{"formula": "La2CoInSn", "sg": "P4/mmm", "xc": "DFT-r2SCAN", "resistivity times mean free path along worst axis [×10⁻¹⁶ Ω m²]": 31.0}
{"formula": "ordered MoSe0.5S1.5", "sg": "P3m1, #156", "case": "at 600 kelvin", "xc": "r2SCAN+rVV10", "lattice thermal conductivity within one 100 nm grain (a) [W/(m K)]": 23, "lattice thermal conductivity within one 100 nm grain (b) [W/(m K)]": 23, "lattice thermal conductivity within one 100 nm grain (c) [W/(m K)]": 0.38}
{"formula": "Pt4KGe4", "sg": "I422, #97", "xc": "DFT-r2SCAN", "colour CIELAB (L*)": 77, "colour CIELAB (a*)": -5, "colour CIELAB (b*)": 2, "colour CIELAB (C*)": 5}
{"formula": "Al2Au4Ag3", "sg": "C2/m, #12", "xc": "DFT-r2SCAN", "permittivity at 633 nm (ε1)": -18, "permittivity at 633 nm (ε2)": 13}
{"formula": "hexagonal La2O2S", "xc": "DFT-r2SCAN", "mean linear thermal expansion (100 K) [ppm/K]": 5.2, "mean linear thermal expansion (200 K) [ppm/K]": 8.4, "mean linear thermal expansion (300 K) [ppm/K]": 9.4, "mean linear thermal expansion (400 K) [ppm/K]": 9.8, "mean linear thermal expansion (500 K) [ppm/K]": 10.0, "mean linear thermal expansion (700 K) [ppm/K]": 10.2, "experimental value": "linear thermal expansion coefficient 3 10⁻⁶/K (hexagonal, single crystal, in the basal plane)"}
{"formula": "GaZn2NaCl6", "sg": "C2/c, #15", "xc": "r2SCAN+rVV10", "nearest neighbours (Zn–Cl) [Å]": 2.22, "nearest neighbours (Na–Cl) [Å]": 2.72, "nearest neighbours (Ga–Cl) [Å]": 2.82}
{"formula": "Pd4S", "sg": "P-42_1c, #114", "xc": "SevenNet-l3i5 (machine-learned potential)", "lowest optical phonon at the zone centre (negative if imaginary) [cm⁻¹]": 48.61}
{"formula": "Zr77P23 metallic glass", "xc": "DFT-r2SCAN", "remark": "a learned potential made the glass", "density [g/cm³]": 6.235, "mean coordination": 11.853, "mean bond length [Å]": 3.087, "formation energy [eV/atom]": -0.659}